Computed values

Q: What does r2SCAN + spin-orbit coupling give for SnGeSe$_{2}$ (No. 11)?
A: The VB spin splitting is 0.00 meV, the spin-splitting parameter α of the valence band is 0.00 eV Å, the magnitude of the conduction-band spin splitting is 0.00 meV and the coefficient α of the linear-in-k spin splitting in the conduction band is 0.00 eV Å.

Q: What does DFT (PBEsol) give for Al$_{2}$Pt$_{3}$Cu$_{3}$Ni$_{2}$ (No. 6)?
A: The E$_{f}$ is -0.22 eV atom⁻¹.

Q: What does r2SCAN+rVV10 give for Sn$_{13}$HgSe$_{26}$ (No. 2)?
A: The E$_{f}$ is -0.42 eV atom⁻¹.

Q: What does HSE06 + spin-orbit coupling give for holes in Bi2Se2S (R3m)?
A: The absolute Seebeck coefficient S(T = 300 K) at doping level N = 1e+18 cm⁻³ is 412 uV/K, the absolute Seebeck coefficient S(T = 300 K) at doping level N = 1e+19 cm⁻³ is 242 uV/K, the absolute Seebeck coefficient S(T = 300 K) at doping level N = 1e+20 cm⁻³ is 156 uV/K and the absolute Seebeck coefficient S(T = 300 K) at doping level N = 1e+21 cm⁻³ is 56 uV/K.

Task: estimate the r2SCAN+D3(BJ) result for 1T-HfS$_{2}$ (No. 164) (ε_[11$\bar{2}$0] = -1.5%, uniaxial).
Answer: mean transverse normal strain 0.261 %

Q: What does DFT (r2SCAN) give for Cs$_{2}$SeF$_{6}$ (No. 164)?
A: The B/G is 2.06, the longitudinal sound velocity v$_{L}$ is 3.00 km/s, the transverse sound velocity is 1.63 km/s, the average sound velocity is 1.82 km/s, the characteristic Debye temperature Θ is 203 K and the minimum lattice thermal conductivity κ$_{min}$ is 0.49 W/mK.

Task: estimate the r2SCAN+U with independent particles and r2SCAN+U's gap, where absorption reaches 1 per μm result for TaCuBa$_{2}$O$_{6}$ (No. 225) (remark: by direct transitions alone, 0.14 eV above the indirect gap).
Answer: threshold energy hν for an absorption coefficient of 1 per micron 1.04 eV

Task: estimate the DFT (r2SCAN) result for melilite-type Be$_{2}$La$_{2}$GeO$_{7}$ (temperature: 600 K).
Answer: median mean free path of heat carriers 34 nm, v$_{median}$ of heat-carrying phonons 3.4 km/s and median τ$_{ph}$ (heat carriers) 8.4 ps

Task: estimate the r2SCAN with HSE06 band edges result for Si vacancy in Ca3SiO (Imma) (in the growth that favours it most) (remark: further charges may be stable).
Answer: formation energy with the Fermi level at midgap 1.20 eV

Task: estimate the DFT (r2SCAN) result for D022 TaNi3 (I4/mmm) (at 300 K) (remark: metallic, and in good metals electrons carry most of the heat; the lattice part leaves out scattering by electrons, so may be too high).
Answer: electron thermal conductivity k$_{e}$ at room temperature (WF law) 76 W/mK, phonon thermal conductivity along the a axis 15 W/mK, κ$_{lat}$ (b axis) 15 W/mK and phonon thermal conductivity parallel to c 13 W/mK

Q: What does DFT (r2SCAN) give for Sn$_{2}$Rh$_{2}$Ba (No. 139)?
A: The Ba 5d PDOS at E$_{F}$ (states/eV/Ba atom) is 0.27, the Rh 4d PDOS at E$_{F}$ (states/eV/Rh atom) is 0.32, the Sn 5s PDOS at E$_{F}$ (states/eV/Sn atom) is 0.032 and the Sn 5p PDOS at E$_{F}$ (states/eV/Sn atom) is 0.28.

Task: estimate the DFT (r2SCAN) result for InBiO$_{4}$ (No. 113).
Answer: calculated bandgap energy 0.00 eV

Task: estimate the vdW-DF3-opt2 result for GeC$_{2}$N$_{4}$ (No. 224) (with the lattice vectors of SiC$_{2}$N$_{4}$).
Answer: wavenumber of the lowest-lying optical phonon at the Brillouin zone centre (negative if imaginary) -291.8 cm⁻¹

Q: What does r2SCAN with HSE06 band edges give for a Zr atom occupying a Sc lattice site (ZrSc) in GaScSr$_{2}$S$_{5}$ (No. 36) (remark: further charges may be stable)?
A: The ZPL (h⁺ capture at q = 0) is 2.27 eV, the reorganisation energy λ for hole capture by a centre of charge 0 is 0.39 eV, the average vibrational quantum for hole capture by a center of charge 0 is 34 meV, the lower limit on the Huang–Rhys factor for hole capture by a center of charge 0 is 11.4, the classical activation energy for non-radiative capture of a hole by the defect with charge 0 is 2.31 eV and the emission peak energy for radiative hole capture in charge state 0 is 1.89 eV.

Task: estimate the r2SCAN+rVV10 result for MgHg4Te5 (I-4m2).
Answer: shear modulus 13.2 GPa, Young's modulus E 35.9 GPa, Poisson's ratio ν 0.36, D$_{calc}$ 7.06 g/cm3, bulk modulus −V(∂P/∂V) 42.1 GPa and elastic anisotropy index Aᵁ 1.2

Q: What does r2SCAN with HSE06 band edges give for a C atom occupying a N lattice site (CN) in Ge$_{2}$ON$_{2}$ (No. 36) (assuming phase equilibrium with the bulk decomposition products) (remark: further charges may be stable)?
A: The formation energy with the Fermi level at midgap is 2.50 eV.

Task: estimate the DFT (r2SCAN) result for Heusler GaVRu$_{2}$.
Answer: bulk resistivity at room temperature 24.0 μΩ·cm

Q: What does DFT (r2SCAN) give for the (101) surface of ZrNbO4 (I41md) (ending in half a plane of Nb over O and ZrO2)?
A: The WF is 3.63 eV.

Q: What does DFT (r2SCAN) give for YSbSe$_{3}$ (No. 11)?
A: The optical dielectric constant calculated with r2SCAN is 8.58.

Q: What does r2SCAN+rVV10 give for C16H28Co2N2O22P4 (P-1)?
A: The elastic tensor component C$_{45}$ is -7.5 GPa, the elastic tensor component C$_{46}$ is -3.2 GPa and the elastic tensor component C$_{56}$ is 4.4 GPa.

Task: estimate the DFT (PBEsol) result for InCuMg$_{2}$S$_{4}$ (No. 121).
Answer: incompressibility 66 GPa

Q: What does r2SCAN+rVV10 give for Sr$_{6}$Sb$_{2}$AsSe (No. 14)?
A: The As quadrupolar coupling magnitude is 42.2 MHz, the highest-frequency As NQR line is 24.3 MHz, the Se-site V$_{zz}$ is -4.76 ×10²¹ V/m² and the EFG asymmetry parameter η at the Se site is 0.80.

Task: estimate the DFT (r2SCAN) result for the (210) surface of In2V2O7 (Fd-3m).
Answer: E$_{surf}$ 0.81 J/m²

Task: estimate the SevenNet-l3i5 (machine-learned potential) result for Ga$_{2}$Zn$_{2}$YBa (No. 164).
Answer: E$_{f}$ -0.50 eV atom⁻¹

Q: What does r2SCAN+D4 give for Al$_{6}$Se$_{5}$S (No. 156) (under 1 GPa)?
A: The volume is 23.7 Å³/atom.

Q: What does r2SCAN+rVV10 give for orthorhombic Pt$_{3}$Ge$_{2}$(101) deposited on cubic BeSe(100)?
A: The d$_{min}$ (film–substrate) is 2.28 Å and the interfacial dipole shift is -0.0131 eV.

Q: What does WC give for the GaCuRhTa(110) surface (No. 216) (film thickness 10.8 Å) (remark: doubtful: it includes the strain energy of another functional's geometry)?
A: The E$_{surf}$ is 2.00 J/m².

Q: What does HSE06 + spin-orbit coupling give for holes in SrYCuTe2Se (Cmcm)?
A: The (PF/τ)_max (300 K) is 5.0 ×10¹⁰ W/(m K² s), the (PF/τ)_max (600 K) is 15 ×10¹⁰ W/(m K² s) and the (PF/τ)_max (900 K) is 25 ×10¹⁰ W/(m K² s).

Q: What does r2SCAN+U give for PuLiCsBr$_{6}$ (No. 163)?
A: The Pu local moment is 4.03 μ_B and the Br local moment is -0.04 μ_B.

Task: estimate the r2SCAN+rVV10 result for AuLaSrTe$_{3}$ (No. 11).
Answer: La quadrupolar coupling magnitude 11.5 MHz and highest-frequency La NQR line 2.44 MHz

Task: estimate the r2SCAN+rVV10 result for C13H16N2O2S (P-1).
Answer: 2p orbital population per N atom (occupied states) 3.6, centroid of the occupied N 2p PDOS (E$_{VBM}$ = 0) -6.15 eV, 3p orbital population per S atom (occupied states) 4.4 and centroid of the occupied S 3p PDOS (E$_{VBM}$ = 0) -1.19 eV

Task: estimate the DFT (r2SCAN) result for NiLa$_{2}$N (No. 63).
Answer: Ni-site V$_{zz}$ 3.75 ×10²¹ V/m², EFG asymmetry parameter η at the Ni site 0.53, Ni quadrupolar coupling magnitude 14.7 MHz, highest-frequency Ni NQR line 7.67 MHz, N-site V$_{zz}$ -0.99 ×10²¹ V/m² and EFG asymmetry parameter η at the N site 0.11